Compound  Symmetry  Functional  Interband ε_2 at 3 eV  Interband ε_2 at 5 eV
Y2NiAg3  Pmm2, No. 25  r²SCAN  6.9  4.4
LaCuGa2Si  Imm2, No. 44  r²SCAN  17  9.5